First-principles data

ThAsO₄F (#12)
functional: r²SCAN
Vzz(Th): -14.1 ×10²¹ V/m²
ηQ(Th): 0.15
modulus of the thorium nuclear quadrupole coupling e²Qq/h: 1062 MHz
highest NQR transition frequency for Th: 317 MHz
Vzz(As): 6.01 ×10²¹ V/m²
ηQ(As): 0.67

ZnNi₂As (#14)
functional: r²SCAN
imaginary part of the interband dielectric function at 3 eV: 15
imaginary part of the interband dielectric function at 5 eV: 9.7

C₁₆H₁₄Cl₂N₂ (#2)
functional: r2SCAN+rVV10
per-atom electron population of the occupied C(2p) states: 2.7
C 2p-band center vs. VBM (occupied states): -5.45 eV
per-atom electron population of the occupied H(1s) states: 0.7
H 1s-band center vs. VBM (occupied states): -5.99 eV
per-atom electron population of the occupied N(2p) states: 3.4
N 2p-band center vs. VBM (occupied states): -4.25 eV

In₂Ba₂As₂P (#12)
functional: r2SCAN+rVV10
Drude plasma energy ħΩ_p: 2.05 eV
RMS Fermi velocity: 3.82 ×10⁵ m/s
ρ0 × λ: 48.4 ×10⁻¹⁶ Ω m²
minimum plasma energy ħω_p: 1.30 eV
largest intraband plasma frequency: 2.65 eV
ρλ product along the best axis: 31.8 ×10⁻¹⁶ Ω m²